The (101) surface of NdPd2O4 [I41/a] (ending in O over O and 3 Pd) was studied in DFT-r2SCAN, where its electron work function equals 5.83 eV.
Within r2SCAN+rVV10, MnGaP2O8 [C2, No. 5] is found to have a largest atomic spin magnetic moment of 3.340 μ_B.
Within DFT-r2SCAN, LiIrSb [P4/nmm, No. 129] is found to have an unscreened Drude plasma energy of 4.11 eV, an unscreened plasma energy (minimum over polarisation directions) of 3.19 eV, a position of the lowest plasmon resonance of 19.52 eV, a solar absorptance of an opaque sample of 55 %, a T_vis of a 10 nm film of 28 % and a hyperbolic window width of 0.00 eV.
Fr2CaH4 [I4/mmm, No. 139] (T = 300 K) was studied in DFT-r2SCAN, where its median heat-carrier speed in the most thermally conductive direction equals 1.1 km s⁻¹ and its median phonon scattering time for heat-carrying modes in the direction of best heat conduction equals 26 ps.
Within DFT-PBEsol, P substituting for Te (4-fold site) in Sc3Te4 [P-1] (1 in 20) is found to have a N(E) within ~0.4 eV of E_F of 0.431 states/eV per atom.
MgAlGe [Pnma, No. 62] was studied in DFT-r2SCAN, where its ε_2 at 0.5 eV excluding the intraband (Drude) term equals 64, its ε_2 at 0.75 eV excluding the intraband (Drude) term equals 66, its ε_2 at 1 eV excluding the intraband (Drude) term equals 50, its ε_2 at 1.25 eV excluding the intraband (Drude) term equals 37, its ε_2 at 1.5 eV excluding the intraband (Drude) term equals 30 and its ε_2 at 2 eV excluding the intraband (Drude) term equals 23.
Within DFT-r2SCAN, Pd8As2S [C2/m] is found to have a real part ε_1 of the complex permittivity for 633 nm light of -0.21 and an optical dielectric constant (imaginary part, 633 nm) of 15.
Within r2SCAN+rVV10, ordered W0.5Mo0.5TeS [P-6m2, No. 187] (T = 600 K) is found to have a median heat-carrier speed in the most thermally conductive direction of 2.1 km s⁻¹ and a median phonon scattering time for heat-carrying modes in the direction of best heat conduction of 24 ps.
lithium orthotitanate [Cmcm, No. 63] was studied in DFT-r2SCAN, where its distance to the convex hull equals 0.0 meV per atom, its cohesive energy equals 5.07 eV/atom and its volumetric mass density equals 2.61 g cm⁻³.
Within DFT-r2SCAN, V6CN [P1] is found to have a B_0 of 228 GPa.
Within r2SCAN+SOC, ordered Ag3In0.5Al0.5 [R-3, No. 148] is found to have a N(E) within ~0.2 eV of E_F of 0.232 states/eV per atom.
ZrMoSe4 [Pmmn, No. 59] was studied in r2SCAN+rVV10, where its lowest zone-centre optic mode frequency (negative when imaginary) equals 18.65 cm⁻¹.
CaMgPt2Ga4 [Amm2] was studied in DFT-r2SCAN, where its ħω_p equals 5.25 eV, its root-mean-square Fermi velocity equals 7.67 ×10⁵ m/s, its ρ·λ equals 14.5 ×10⁻¹⁶ Ω m², its minimum plasma frequency equals 4.50 eV, its maximum plasma frequency equals 5.98 eV and its ρ_0λ along the best axis equals 11.3 ×10⁻¹⁶ Ω m².
Within DFT-PBEsol, Ge3Sn2C3 [Fmm2, No. 42] is found to have an enthalpy of formation of 0.66 eV/atom.
Within DFT-r2SCAN, Hf4SnAsN2 [P-6m2] is found to have a Hf 5d partial density of states at the Fermi level per eV per Hf atom of 0.40, a Sn 5s partial density of states at the Fermi level per eV per Sn atom of 0.025, a Sn 5p partial density of states at the Fermi level per eV per Sn atom of 0.23, an As 4s partial density of states at the Fermi level per eV per As atom of 0.010, an As 4p partial density of states at the Fermi level per eV per As atom of 0.063 and a N 2p partial density of states at the Fermi level per eV per N atom of 0.065.
Within HSE06 + spin-orbit coupling, electrons in CaAu2F12 [C2] (remark: The electrons are so heavy that they may hop rather than move in bands, which the calculation assumes) is found to have a maximum power factor per unit relaxation time (PF/τ) at 300 K of 9.4 ×10¹⁰ W/(m K² s).
Within r2SCAN+rVV10, GeO [Pca21] (at 300 K) is found to have a 50% quantile of the κ_L-weighted phonon frequency distribution for a 100 nm grain size of 62 cm⁻¹ and a 90% quantile of the κ_L-weighted phonon frequency distribution for a 100 nm grain size of 141 cm⁻¹.
Ca2NpVO6 [P2_1/c, No. 14] was studied in DFT-r2SCAN, where its N_v at 300 K equals 2.5e+20 cm⁻³, its splitting between the top valence band and the next same-spin band equals 0.00 eV and its absolute VBM↑–VBM↓ separation equals 2.65 eV.
Lanthanum incorporated on the aluminum sublattice (LaAl) in α-aluminium oxide [R-3c, No. 167] was studied in PBE0, where its (2+/1+) defect level above the top of the valence band equals 0.74 eV and its (1+/0) defect level above the top of the valence band equals 1.16 eV.
Within DFT-r2SCAN, TaTi3Ge2 [I4mm, No. 107] is found to have a volume of 16.1 Å^3/atom.
Ca2Sc3Sn4 [P2_1/c, No. 14] was studied in DFT-r2SCAN, where its N(E_F) equals 0.27 per eV per atom.
karrooite (magnesium dititanate) [Cmcm, No. 63] was studied in rVV10, where its elastic stiffness coefficient c33 equals 243 GPa, its elastic stiffness coefficient c44 equals 73.3 GPa and its elastic stiffness coefficient c66 equals 51.4 GPa.
Within DFT-HSE06, aluminum incorporated on the germanium sublattice (AlGe) in Ca2Ge7O16 [P-4b2, No. 117] (4g (0.37, 0.87, 0)) is found to have a ZPL position for electron capture by a center of charge 0 of 4.03 eV, a relaxation energy for electron capture in charge state 0 of 1.48 eV, an average phonon energy ⟨ħω⟩ for electron trapping at a defect of charge 0 of 63 meV, a lower-bound Huang-Rhys factor for capture of an electron by the defect with charge 0 of 23.3, a classical barrier for nonradiative electron capture in the 0 charge state of 1.11 eV and a luminescence band maximum for radiative capture of an electron by the defect with charge 0 of 2.56 eV.
the HfSiO4(110)/AgBr(100) interface was studied in r2SCAN+rVV10 with HSE06 band edges, where its barrier height for holes going from HfSiO4 to AgBr equals -3.50 eV and its barrier height for electrons going from AgBr to HfSiO4 equals 1.85 eV.
Within r2SCAN+U+rVV10, ZnMoF6 [C2/m] is found to have a net magnetic moment μ of 0.00 μB per atom.
A neutral iron vacancy defect (VFe) (11-fold site) in FeNiB [Pmma, No. 51] (36 atoms/cell) was studied in r2SCAN+rVV10, where its N(E) within ~0.4 eV of E_F equals 0.587 states/eV per atom, its spin polarization P close to the Fermi level equals -51.74 %, its total spin magnetic moment of the cell equals 30.93 μ_B and its largest atomic spin magnetic moment equals 2.848 μ_B.
Within DFT-r2SCAN, SrHfN2 [I-42d, No. 122] is found to have a Hf 5d orbital occupancy per atom of 2.2, an occupied Hf 5d band centre relative to the VBM of -2.06 eV, a N 2p orbital occupancy per atom of 4.4 and an occupied N 2p band centre relative to the VBM of -1.51 eV.
Within DFT-r2SCAN, Cu2ZrSb2O4Se2 [I4/mmm, No. 139] is found to have a position of the reflectivity dip of 500 nm and a reflectivity at the dip of 32 %.
Within r2SCAN+rVV10, K3Bi2CrSe6 [C2/m, No. 12] is found to have a m_e* (DOS) of 3.5 mₑ, a N_C (300 K) of 1.6e+20 cm⁻³, an E(next same-spin CB) − E(lowest CB) of 0.01 eV, a hole mass of 1.4 mₑ, a valence band DOS mass of 7.2 mₑ and a N_v at 300 K of 4.9e+20 cm⁻³.
A (001)-oriented surface of Ba2VO4 [P2_1/c, No. 14] (outermost layer Ba, subsurface O) was studied in r2SCAN+U (remark: The ionisation energy lies outside the usual range, so it may be wrong), where its offset of occupied surface levels above the VB edge equals 0.10 eV and its azimuthally averaged tensile surface stress equals 0.6 N/m.
Ti4CuGaN2 [P-6m2, No. 187] was studied in DFT-r2SCAN, where its Ti 3d orbital occupancy per atom equals 2.7, its normalized first moment of the occupied Ti 3d projected density of states about E_F equals -2.45 eV, its Cu 3d orbital occupancy per atom equals 9.7, its normalized first moment of the occupied Cu 3d projected density of states about E_F equals -3.04 eV, its Ga 4s orbital occupancy per atom equals 1.2 and its normalized first moment of the occupied Ga 4s projected density of states about E_F equals -6.26 eV.
A neutral platinum vacancy defect (VPt) in Zr2PtS6 [P-3m1, No. 164] (pure-element reservoirs, 36-atom supercell) was studied in rVV10, where its formation energy E_f equals 3.74 eV.